First-principles data

formula & space group & functional & elastic modulus c11 [GPa] & elastic modulus c12 [GPa] & elastic modulus c13 [GPa] & elastic modulus c33 [GPa] & elastic modulus c44 [GPa] & elastic modulus c14 [GPa] \\
\hline
Ti8In2C3N3 & No. 164 & r2SCAN meta-GGA & 398 & 96.8 & 92.6 & 340 & 128 & 3.4 \\